Simulation summary

r2SCAN gives a (010) slab of Ti5Sb [Cmmm, #65] a r2SCAN E_ads(CH4, molecular) of -0.09 eV.